According to MS2, TiNbRu2 [P4/mmm] has a unit-cell volume of 59.82 Å³ and a number of formula units Z of 1.

At the optPBE-vdW level, TlGeP [P3m1] shows a unit-cell volume of 164.9 Å³ and a number of formula units Z of 2.

At the CHGNet 0.3.0+D3(BJ) (machine-learned potential) level, C₄H₁₂Si [Pnma] shows a volume of the conventional unit cell (Z = 4) of 526.9 Å³.

At the PBEsol level, C₃H₉Br₂ITe [C2/c] shows a cell volume V of 2159 Å³, a number of atoms in the cell of 128 and a volume per atom of 16.86 Å³.

According to MACE-MPA-0 (machine-learned potential), Sn4O7Te [Pmm2] has a unit cell volume (Z = 1) of 188.3 Å³ and a volume per atom of 15.69 Å³.

At the HSE03 level, SrCuGa [P63/mmc] shows a volume of the conventional unit cell (6 atoms) of 148.2 Å³.

At the PET-OMAD-S (machine-learned potential) level, PbAl [P4/mmm] shows a cell volume of 48.20 Å³ and a number of atoms in the cell of 2.

At the PBEsol level, InYN₂ [P3m1] shows a cell volume V (Z = 1) of 66.08 Å³.

According to AM05, WFeBa₂O₆ [Fm3̄m] has a cell volume of 524.0 Å³ and a number of formula units Z of 4.

At the r²SCAN level, Ru₃SrO₉ [P2₁/m] shows a conventional cell volume of 316.9 Å³, a number of atoms in the cell of 26 and a volume per atom of 12.19 Å³.

At the PBEsol level, CsKH2I4 [I422] shows a volume of the conventional unit cell of 601.8 Å³, a number of atoms in the cell of 16 and a volume per atom of 37.61 Å³.

At the r²SCAN level, NbW2Mo [Immm] shows a volume of the conventional unit cell of 130.2 Å³ and a number of formula units Z of 2.

According to PBEsol, MnCu₂GeS₄ [Fmm2] has a volume of the conventional unit cell (Z = 4) of 588.7 Å³.

At the PET-OMat-S (machine-learned potential) level, Ir₄FeRu₄ [I4/mmm] shows a volume of the conventional unit cell (Z = 2) of 247.8 Å³.

According to PBEsol, In₂Ir₂Lu₃Dy₅ [F4̄3m] has a unit cell volume (96 atoms) of 2380 Å³ and a volume per atom of 24.79 Å³.

According to r²SCAN+U, NiSrTeO₆ [P312] has a unit cell volume (9 atoms) of 118.7 Å³.

At the HSEsol level, AgKCl₃ [I4/m] shows a unit cell volume of 504.4 Å³ and a number of formula units Z of 4.

At the PET-OMAD-S (machine-learned potential) level, Ge₃Si [R3m] shows a unit cell volume (hexagonal axes) of 263.6 Å³ and a number of formula units Z of 3.

According to r²SCAN+U, V₂FeAg₂RbO₈ [P3̄] has a unit cell volume of 192.1 Å³, a number of atoms in the cell of 14 and a volume per atom of 13.72 Å³.

According to PBEsol, Pb₃SnSe₂S₂ [Pmm2] has a unit-cell volume of 213.8 Å³ and a number of formula units Z of 1.

According to AM05, Pt₂Ca₂Mg [Immm] has a cell volume (Z = 2) of 216.3 Å³ and a volume per atom of 21.63 Å³.

At the r²SCAN level, CdPbGeO₅ [C2/c] shows a unit cell volume of 432.0 Å³ and a number of atoms in the cell of 32.

At the r²SCAN level, LaMg7Ni5 [Imm2] shows a unit cell volume (Z = 2) of 440.2 Å³.

According to r²SCAN, Ba8Ge19WSi12O72 [Pm] has a cell volume (112 atoms) of 1520 Å³ and a volume per atom of 13.57 Å³.